## zinc-blende CdS (space group F-43m)
DFT (r2SCAN) results
volume of the unit cell (8 atoms): 203.1 Å³

## Zr32C31 (space group Pm-3m)
DFT (r2SCAN) results
volume of the unit cell: 837.3 Å³
number of atoms in the cell: 63

## Rb₂LiNbSe₄ (space group Fddd)
r2SCAN+rVV10 results
volume of the unit cell: 2025 Å³
number of formula units Z: 8

## Mg₆AlSn (space group P6̄m2)
revPBE+D3(BJ) results
volume of the unit cell: 162.1 Å³
number of atoms in the cell: 8

## In₄PNSb₂ (space group R3m)
DFT-PBEsol results
volume of the unit cell (hexagonal axes, 24 atoms): 646.4 Å³

## YAlN₂ (space group Pna2₁)
PET-OMat-S (machine-learned potential) results
volume of the unit cell (16 atoms): 222.6 Å³
volume per atom: 13.91 Å³

## zinc-blende aluminum monophosphide
SevenNet-0 (machine-learned potential) results
volume of the unit cell: 166.7 Å³
number of formula units Z: 4
volume per atom: 20.84 Å³

## Pd₂SnRuTe₆ (space group P2/m)
r2SCAN+rVV10 results
volume of the unit cell (30 atoms): 747.6 Å³
volume per atom: 24.92 Å³

## SrGa₄O₇ (space group C2/c)
hybrid DFT (HSE06) results
volume of the unit cell (48 atoms): 686.9 Å³

## Ba₂CaY₂C₃ (space group C2/m)
DFT (r2SCAN) results
volume of the unit cell (16 atoms): 381.1 Å³
volume per atom: 23.82 Å³

## TlK2InCl4 (space group P2/m)
DFT (r2SCAN) results
volume of the unit cell (8 atoms): 257.2 Å³

## Rb₃CrF₆ (space group I4/mmm)
MACE-MPA-0 (machine-learned potential) results
volume of the unit cell (Z = 2): 425.1 Å³

## tetragonal Cs₂AgF₄
DFT-PBE results
volume of the unit cell (14 atoms): 305.3 Å³
volume per atom: 21.81 Å³

## SrHoNiH₅ (space group Pbcm)
DFT (r2SCAN) results
volume of the unit cell: 352.3 Å³
number of atoms in the cell: 32

## SrGa2Te4 (space group I-4)
hybrid DFT (HSE06) results
volume of the unit cell: 493.5 Å³
number of formula units Z: 2

## Fe4Al3Si (space group P4/mmm)
DFT-PBEsol results
volume of the unit cell (8 atoms): 89.11 Å³
volume per atom: 11.14 Å³